First-principles data

ordered Si0.5Ge0.5 (space group P3m1, no. 156) by PET-OMat-S (machine-learned potential) => volume of the conventional unit cell (6 atoms) 131.9 Å³
Ge3SiS8 (space group C2, no. 5) by optB86b-vdW => unit-cell volume 1163 Å³, number of formula units Z 4
Li4UO5 (space group I4/m, no. 87) by DFT-r2SCAN => unit cell volume (20 atoms) 198.6 Å³
CaAg3Si2 (space group Cmmm, no. 65) by DFT-PBEsol => volume of the unit cell (Z = 2) 218.6 Å³